* Ti4Ag3 (I4/mmm): r2SCAN (remark: metallic, and in good metals electrons carry most of the heat) bulk over shear modulus 2.56, longitudinal sound speed 4.98 km/s, transverse sound speed 2.52 km/s, mean sound speed 2.83 km/s, Debye temperature 327 K, minimum lattice thermal conductivity 0.84 W/(m K)
* Li4NpO5(1 1 0) surface (I4/m), outermost layer Li, subsurface O and Li, from the bulk band edges: r2SCAN surface ionization energy 5.16 eV